DFT results

elemental silver (I4/mmm) / SevenNet-0 (machine-learned potential) / unit cell volume (2 atoms) 36.19 Å³
potassium plutonium oxide KPuO2 (R-3m) / r2SCAN+U / unit cell volume (hexagonal axes) 209.8 Å³ / number of atoms in the cell 12 / volume per atom 17.48 Å³
Sr6Ni3N (P-3m1) / r²SCAN / volume of the conventional unit cell (Z = 1) 322.8 Å³
CuVO4 (Imma) / r²SCAN / volume of the unit cell 260.9 Å³ / number of atoms in the cell 24